First-principles data

r2SCAN+SOC predicts that As2 Ba1 Ni6 (space group P4/mmm) has a spin contribution to the magnetization of 0.17 T.